Task: estimate the DFT (r2SCAN) result for the N(1s) photoemission peak of hexagonal Hf<sub>5</sub>Al<sub>3</sub>N (space group P6<sub>3</sub>/mcm, No. 193) (reference: TiN, in space group 225).
Answer: Fermi-referenced E<sub>B</sub> 396.79 eV, XPS binding energy shift -0.38 eV, initial-state CLS -0.35 eV and screening contribution to the core-level shift -0.03 eV

Task: estimate the DFT (r2SCAN) result for rhombohedral Bi<sub>16</sub>Sc<sub>15</sub>MoO<sub>48</sub> (space group R3, No. 146) (remark: the magnetic order is undecided).
Answer: magnetic moment per atom 0.04 μB/atom

Q: What does HSE06+D3(BJ) give for monoclinic BiSbAlS<sub>4</sub>Cl (space group Cm, No. 8)?
A: The lowest optical-branch frequency at the BZ center (negative for an imaginary mode) is 53.85 cm⁻¹.

Q: What does DFT (r2SCAN) give for monoclinic YGeF<sub>7</sub> (space group P2<sub>1</sub>, No. 4)?
A: The energy separation between the two highest valence bands is 0.00 eV.

Task: estimate the r²SCAN+SOC result for monoclinic Mn<sub>2</sub>VSe<sub>6</sub> (space group C2/m, No. 12).
Answer: net spin magnetization 0.43 T

Task: estimate the DFT (PBEsol) result for monoclinic In<sub>5</sub>Ga<sub>3</sub>P<sub>8</sub> (space group C2/m, No. 12) (remark: doubtful).
Answer: density of states within about 0.4 eV of the Fermi energy 0.447 states/eV per atom

Task: estimate the r²SCAN with HSE06 band edges result for zinc on the gallium site in beta-gallium oxide (space group C2/m, No. 12) (site 4i at 0.09 0 0.29) (remark: further charges may be stable).
Answer: trap level E<sub>t</sub> − E<sub>v</sub> (0/−) 1.48 eV and trap depth E<sub>c</sub> − E<sub>t</sub> (0/−) 2.70 eV
Measurements on Ga2O3 (β, C2/m) find a defect level above the valence band of 0.79 eV (film, for Zn, deep acceptor, Zn on Ga site, Mg-Zn co-doped, optical absorption).

Q: What does HSE06+D3(BJ) give for antimony on the tellurium site in orthorhombic Zn<sub>4</sub>Se<sub>3</sub>Te (space group Pmm2, No. 25) (1 in 4) (remark: doubtful)?
A: The net μ<sub>spin</sub> per cell is 0.500 μB and the largest atomic spin magnetic moment is 0.174 μB.

Q: What does DFT (r2SCAN) give for Pu2AsON (space group P3m1)?
A: The Fermi-level density of states g(E<sub>F</sub>) in the presence of SOC is 0.34 per eV per atom.

Q: What does SevenNet-l3i5 (machine-learned potential) give for tetragonal LaRhPtSi<sub>2</sub> (space group P4/nmm, No. 129)?
A: The shear modulus (VRH average) is 43.39 GPa, the Hill Young's modulus E<sub>H</sub> is 118.0 GPa, the elastic stiffness c11 is 194.2 GPa, the elastic stiffness c12 is 106.8 GPa, the elastic stiffness c13 is 116.9 GPa and the elastic stiffness c33 is 188.1 GPa.

Q: What does r²SCAN+U give for trigonal NiPtRhO<sub>6</sub> (space group P-31c, No. 163)?
A: The local magnetic moment on Ni is -1.61 μB, the local magnetic moment on Pt is 0.23 μB, the local magnetic moment on Rh is 0.73 μB and the local magnetic moment on O is 0.23 μB.

Task: estimate the DFT (PBEsol) result for Sr2ZnNi3Si4N2 (space group C222).
Answer: aggregate compressional wave velocity V<sub>P</sub> 6.143 km s⁻¹, aggregate shear-wave velocity V<sub>S</sub> 3.249 km s⁻¹ and elastic Debye temperature θ<sub>D</sub> 440.6 K

Task: estimate the DFT (r2SCAN) result for hexagonal Sc<sub>4</sub>GaSiN<sub>2</sub> (space group P-6m2, No. 187).
Answer: 3d orbital population per Sc atom (occupied states) 1.7, occupied Sc 3d band center relative to the Fermi level -2.62 eV, 4s orbital population per Ga atom (occupied states) 1.3, occupied Ga 4s band center relative to the Fermi level -5.66 eV, 4p orbital population per Ga atom (occupied states) 2.3 and occupied Ga 4p band center relative to the Fermi level -1.90 eV

Q: What does DFT (r2SCAN) give for tetragonal EuCm(PO<sub>4</sub>)<sub>2</sub> (space group I-4m2, No. 119)?
A: The E_above_hull is 7 meV/atom, the E<sub>coh</sub> is 6.01 eV per atom, the theoretical density is 6.37 g/cm³, the total moment μ<sub>tot</sub> is 6.99 μB per formula unit and the DFT+SOC formation energy is -3.058 eV per atom.

Q: What does DFT (r2SCAN) give for tetragonal Zr<sub>3</sub>Mn<sub>2</sub>Au (space group P4/mmm, No. 123)?
A: The Zr–Mn nearest-neighbor distance is 2.93 Å and the Zr–Au nearest-neighbor distance is 3.00 Å.

Task: estimate the DFT (PBEsol) result for Ag2LaPtGa (space group I4mm) (on the lattice of Mg2LaPtGa).
Answer: average nearest-neighbour interatomic distance 2.682 Å and average Ag-site bond length (8 nearest neighbors) 2.874 Å

Task: estimate the r²SCAN+rVV10 result for non-crystalline Al<sub>2</sub>O<sub>3</sub>-doped ZrO<sub>2</sub> (17.6 mol% Al<sub>2</sub>O<sub>3</sub>) (remark: a learned potential made the glass).
Answer: mass per unit volume 4.94 g/cm³

Task: estimate the hybrid DFT (HSE06) result for orthorhombic TaNbFe (space group Imma, No. 74).
Answer: lowest optical-branch frequency at the BZ center (negative for an imaginary mode) -59.84 cm⁻¹

Q: What does DFT (r2SCAN) give for Cu2MgS2 (space group P-3m1)?
A: The formation energy from the elements is -0.74 eV per atom.

Task: estimate the hybrid DFT (HSE06) result for monoclinic Rh<sub>3</sub>Cu<sub>6</sub>In<sub>2</sub>Sn (space group C2/m, No. 12).
Answer: mean atomic volume 14.4 Å^3/atom

Task: estimate the DFT (r2SCAN) result for orthorhombic Sr<sub>3</sub>Cu<sub>11</sub> (space group Immm, No. 71).
Answer: absorption cross section per unit volume of a small sphere in water from 400 to 700 nm 26 μm²/μm³ and absorption cross section per unit volume of a small sphere in water from 700 to 1350 nm 5.1 μm²/μm³

Q: What does r²SCAN+rVV10 with HSE06 band edges give for selenium on the arsenic site in rhombohedral K<sub>3</sub>Ag<sub>3</sub>As<sub>2</sub> (space group R-3m, No. 166) (in the growth that favours it most) (remark: further charges may be stable)?
A: The formation energy (charge +1, Fermi level at VBM) is 0.05 eV and the formation energy (charge -1, Fermi level at VBM) is 3.60 eV.

Q: What does DFT (r2SCAN) give for SrYIn6 (space group P4/mmm)?
A: The partial DOS of Sr 4d states at E<sub>F</sub> per eV and Sr atom is 0.46, the partial DOS of Y 4d states at E<sub>F</sub> per eV and Y atom is 0.73, the partial DOS of In 5s states at E<sub>F</sub> per eV and In atom is 0.12 and the partial DOS of In 5p states at E<sub>F</sub> per eV and In atom is 0.33.

Task: estimate the DFT (r2SCAN) result for K3V(O2)4 (space group I-42m).
Answer: r.m.s. amplitude of thermal vibration of K along the c-axis at T = 298 K 0.221 Å, square root of the mean-square displacement (MSD) of K along an axis normal to c at 298 K 0.131 Å, r.m.s. amplitude of thermal vibration of V along the c-axis at T = 298 K 0.095 Å, square root of the mean-square displacement (MSD) of V along an axis normal to c at 298 K 0.092 Å, r.m.s. amplitude of thermal vibration of O along the c-axis at T = 298 K 0.133 Å and square root of the mean-square displacement (MSD) of O along an axis normal to c at 298 K 0.132 Å